First-principles data

Q: What does r2SCAN with HSE06 band edges give for Co on Al's site in CdAl4As4Se (R3m) (site 3a at 0 0 0.4, in the growth that favours it most)?
A: The formation energy with Fermi level in mid gap is 1.34 eV.

Task: estimate the r2SCAN with HSE06 band edges result for a Se antisite on the S site (Se_{S}) in Cu3PSe2S2 (No. 31) (in the growth limit that most favours this defect).
Answer: formation energy with Fermi level in mid gap 0.01 eV

Task: estimate the r2SCAN with HSE06 band edges result for a substitutional B impurity (B_{Ge}) in type-II clathrate germanium (8a site (0.12, 0.12, 0.12), most favorable growth conditions for the defect).
Answer: formation energy with Fermi level in mid gap 1.30 eV

Task: estimate the r2SCAN with HSE06 band edges result for N on Se's site in Cu2MgSiSe2S2 (Fmm2) (in the growth that favours it most) (remark: further charges may be stable).
Answer: formation energy with Fermi level in mid gap 1.90 eV

Q: What does r2SCAN with HSE06 band edges give for Eu at the Li position (Eu_{Li}) in (H3O)LiSO4 (No. 33) (in the growth limit that most favours this defect) (remark: further charges may be stable)?
A: The formation energy with Fermi level in mid gap is 3.04 eV.

Q: What does r2SCAN with HSE06 band edges give for interstitial Sr in Sr2SnO4 (Cmce) (in the growth that favours it most) (remark: further charges may be stable)?
A: The formation energy with Fermi level in mid gap is 2.00 eV.

Task: estimate the r2SCAN with HSE06 band edges result for a Se vacancy (V_{Se}) in Zr2N2Se (No. 194) (in the growth limit that most favours this defect) (remark: further charges may be stable).
Answer: formation energy with Fermi level in mid gap 0.66 eV

Q: What does r2SCAN+rVV10 with HSE06 band edges give for a Zn antisite on the Cd site (Zn_{Cd}) in CdZnTe2 (No. 8) (2a site (0.24, 0, 0.91), most favorable growth conditions for the defect)?
A: The formation energy with Fermi level in mid gap is -0.01 eV.